Compound, Symmetry, Functional, Distance to the next valence band [eV]
Cl6 Li1 Na2 Tl1, "R3, no. 146", r²SCAN+rVV10, 0.00